| Formula | Symmetry | Method | Result |
|---|---|---|---|
| PdIr3Ge2 | P-6m2 | GGA-PBEsol | cell volume V (6 atoms) 85.72 Å³ |
| Be2K2TeS4 | C2/m | r²SCAN | cell volume 427.9 Å³; number of formula units Z 2; volume per atom 23.77 Å³ |